Computed values

GGA-PBEsol predicts that alpha-MoB2 (P6/mmm, No. 191) has a magnetic moment of 0.00 μ_B/atom.
r²SCAN gives KAgPdF6 (P312, No. 149) a magnetic moment of 0.00 μ_B/atom.
r²SCAN gives CeIrSb (P3m1, No. 156) a magnetic moment of 0.00 μ_B/atom.
r²SCAN gives Cu3MoO6 (P-1, No. 2) a magnetic moment of 0.00 μ_B/atom.